Computed values

Crystal; Symmetry; Functional; Remark; Result
TaSiGe; P3112; SCAN; -; "conventional cell volume 135.1 Å³; number of formula units Z 3"
VGaAsO; P4/nmm; r²SCAN; -; volume of the unit cell (8 atoms) 142.4 Å³
Fr2CsAu3Bi2; R-3m; r²SCAN; -; cell volume (hexagonal axes, 24 atoms) 965.0 Å³
IrCoNiSi6; I4mm; GGA-PBE; -; unit-cell volume (Z = 2) 250.4 Å³
cubic K2SnI6; -; PET-MAD-S 1.6 (machine-learned potential); -; volume of the unit cell (36 atoms) 1533 Å³
HfZrCTe; P63mc; r²SCAN; -; conventional cell volume (8 atoms) 143.2 Å³
Cu2SnC2; Imm2; rev-vdW-DF2; -; conventional cell volume (20 atoms) 289.7 Å³
HoCoB5O10; P21/c; r2SCAN+U; -; "cell volume V 601.8 Å³; number of formula units Z 4"
Sc3Hf3FeTe2; Amm2; r²SCAN; -; "unit cell volume (18 atoms) 382.3 Å³; volume per atom 21.24 Å³"
rutile WO2; P42/mnm; GGA-PBE; -; "unit cell volume 66.77 Å³; number of formula units Z 2"
MnCdAl2; I4/mmm; DFT-LDA; not the ground state; unit cell volume (8 atoms) 115.0 Å³
BaGd2NiO5; Immm; GGA-PBEsol; -; unit cell volume (18 atoms) 244.9 Å³
Ti2S3Se; P3m1; rev-vdW-DF2; -; "volume of the conventional unit cell 119.8 Å³; number of formula units Z 1; volume per atom 19.96 Å³"
LiSc(CN2)2; R-3m; r2SCAN+D4; -; volume of the unit cell (hexagonal axes, 24 atoms) 273.6 Å³
Ti6CN5; P2/m; GFN1-xTB (tight binding); -; "cell volume V (12 atoms) 111.8 Å³; volume per atom 9.314 Å³"
CuTe2Cl; P21; r2SCAN+rVV10; -; "conventional cell volume (8 atoms) 224.4 Å³; volume per atom 28.05 Å³"
ZnO; -; r²SCAN; -; conventional cell volume (Z = 2) 47.56 Å³
Cu2ZnPbSe4; I-42m; MACE-MPA-0 (machine-learned potential); -; "unit-cell volume 395.8 Å³; number of formula units Z 2; volume per atom 24.74 Å³"
In2O3; C2/m; LC-ωPBE; -; "conventional cell volume 357.8 Å³; number of formula units Z 6; volume per atom 11.93 Å³"
stannite-type Cu2FeSnSe4; -; SevenNet-l3i5 (machine-learned potential); -; unit-cell volume (Z = 2) 376.0 Å³
Sb2STe2; R3m; SevenNet-0+D3(BJ) (machine-learned potential); -; cell volume V (hexagonal axes, Z = 3) 432.8 Å³
Ti4Pt4SnSi3; P-43m; DFT-LDA; -; "cell volume V 203.1 Å³; number of formula units Z 1; volume per atom 16.92 Å³"
AcLaTl2Se2S2; P2/m; HSE; -; cell volume V (Z = 1) 257.0 Å³
CePt8; I4/mmm; r²SCAN; -; "volume of the conventional unit cell 295.4 Å³; number of formula units Z 2; volume per atom 16.41 Å³"
RbKSn2O3; R-3m; GGA-PBE; -; "unit-cell volume (hexagonal axes) 493.1 Å³; number of formula units Z 3"
Co3Fe; C2/m; PET-OMat-S (machine-learned potential); -; unit cell volume (8 atoms) 88.65 Å³
W2TeO9; P4/mmm; LAK; -; "cell volume (12 atoms) 164.5 Å³; volume per atom 13.71 Å³"
PtNi3; C2/m; GGA-PBE; -; unit cell volume (16 atoms) 195.4 Å³
HfVB4; P6/mmm; r²SCAN; -; "unit cell volume 52.92 Å³; number of atoms in the cell 6"
K3Ho(PO4)2; P21/m; r²SCAN; -; "cell volume 385.0 Å³; number of atoms in the cell 28"
InGeS3; C2/m; HSE06+D3(BJ); -; "cell volume 435.3 Å³; number of formula units Z 4"
WRhCu2; P4/mmm; SG4; -; "unit cell volume 52.54 Å³; number of formula units Z 1"